Task: estimate the r2SCAN result for Eu<sub>2</sub>IrPd in Fm-3m, no. 225.
Answer: cell volume V 351.8 Å³, number of formula units Z 4 and volume per atom 21.99 Å³

Q: What does PBEsol give for Hf<sub>3</sub>TiZr<sub>4</sub>O<sub>4</sub> in P3m1, no. 156?
A: The cell volume V is 180.0 Å³ and the number of atoms in the cell is 12.

Q: What does r2SCAN give for La<sub>2</sub>Pt<sub>3</sub>Ge in R-3m, no. 166?
A: The cell volume V (hexagonal axes) is 359.3 Å³ and the number of atoms in the cell is 18.

Q: What does PBE give for Mo<sub>3</sub>W<sub>5</sub>N<sub>8</sub> in C2/m, no. 12 (remark: doubtful: the cells may differ in a second way, such as a distortion that only some of them made, so their differences needn't come from the stated change)?
A: The cell volume V is 325.7 Å³ and the number of atoms in the cell is 32.